Calculated properties

* Tb5NiPb3 (P6_3/mcm): r2SCAN meta-GGA Ni-site Vzz -2.12 ×10²¹ V/m², quadrupole asymmetry parameter for nickel 0.00, size of the Ni NMR quadrupolar coupling CQ 8.31 MHz, max. NQR freq. (Ni) 4.15 MHz, Pb-site Vzz 29.9 ×10²¹ V/m², quadrupole asymmetry parameter for lead 0.31
* YMgCu2Ge2 (P-3m1): r2SCAN meta-GGA Y-site Vzz 0.54 ×10²¹ V/m², quadrupole asymmetry parameter for yttrium 0.00, Mg-site Vzz 0.08 ×10²¹ V/m², quadrupole asymmetry parameter for magnesium 0.00, size of the Mg NMR quadrupolar coupling CQ 0.401 MHz, max. NQR freq. (Mg) 0.120 MHz
* TaRh2 (C2/m): r2SCAN meta-GGA Ta-site Vzz 5.87 ×10²¹ V/m², quadrupole asymmetry parameter for tantalum 0.14, size of the Ta NMR quadrupolar coupling CQ 450 MHz, max. NQR freq. (Ta) 96.2 MHz
* Na3AmV2O8 (P2_1/c): r2SCAN meta-GGA V-site Vzz 0.84 ×10²¹ V/m², quadrupole asymmetry parameter for vanadium 0.99, size of the V NMR quadrupolar coupling CQ 1.05 MHz, max. NQR freq. (V) 0.202 MHz
* CsCeSiS4 (Pnma): r2SCAN+rVV10 Cs-site Vzz 6.74 ×10²¹ V/m², quadrupole asymmetry parameter for cesium 0.20, size of the Cs NMR quadrupolar coupling CQ 0.559 MHz, max. NQR freq. (Cs) 0.119 MHz, Si-site Vzz -1.06 ×10²¹ V/m², quadrupole asymmetry parameter for silicon 0.28
* Ca4Pt3Ge (Pmm2): r2SCAN meta-GGA Ge-site Vzz 5.51 ×10²¹ V/m², quadrupole asymmetry parameter for germanium 0.65, size of the Ge NMR quadrupolar coupling CQ 26.1 MHz, max. NQR freq. (Ge) 4.20 MHz
* Y4PdPS2 (P2/m): r2SCAN meta-GGA P-site Vzz 0.73 ×10²¹ V/m², quadrupole asymmetry parameter for phosphorus 0.50
* Sc10Sb3Te3 (P-62m): r2SCAN meta-GGA Sb-site Vzz 4.54 ×10²¹ V/m², quadrupole asymmetry parameter for antimony 0.22, size of the Sb NMR quadrupolar coupling CQ 59.7 MHz, max. NQR freq. (Sb) 17.7 MHz, Te-site Vzz 1.62 ×10²¹ V/m², quadrupole asymmetry parameter for tellurium 0.55